1. Ag2CdGeO4 (P2/c): r²SCAN magnetic moment 0.00 μB per formula unit
2. CrPt5Si (P4/mmm): r²SCAN magnetic moment 2.93 μB per formula unit
3. RbNa2B3O6 (Cc): HSE magnetic moment 0.00 μB per formula unit
4. Ag3PSe4 (Pmn21): HSE magnetic moment 0.00 μB per formula unit
5. Ca5Mn2O8 (Immm): r2SCAN+U magnetic moment 0.00 μB per formula unit
6. niobium diphosphide (C2/m): r²SCAN magnetic moment 0.00 μB per formula unit
7. VNbO4 (P-421m): r²SCAN (remark: other calculations of this phase find no net moment) magnetic moment 2.00 μB per formula unit
8. LiCoF4 (P21/c): r²SCAN (remark: not the ground state) magnetic moment 4.00 μB per formula unit
9. VSnSSe3 (Cm): r2SCAN+SOC (remark: another spin order may be lower) magnetic moment 1.03 μB per formula unit
10. LiCeCo (Pnma): r²SCAN magnetic moment 0.00 μB per formula unit
11. copper(II) molybdate (C2/c): GGA-PBEsol magnetic moment 0.87 μB per formula unit
12. Sb2SiTe4 (R-3m): rev-vdW-DF2 magnetic moment 0.00 μB per formula unit